DFT results

- Sn3PtCa4 (P4/mmm): PBEsol energy of formation -0.7 eV/atom
- SnZn7Y16S32 (P-43m): r²SCANh energy of formation -2.0 eV/atom